DFT results

crystal  space group  functional  remark  result
Pd6BBi2  Fm-3m  vdW-DF2  doubtful  density of states within about 0.2 eV of the Fermi energy 0.457 states/eV per atom
TiMnRh2  P4/mmm  r2SCAN  -  magnetic polarization J 0.99 T; spin polarisation P(EF) -26 %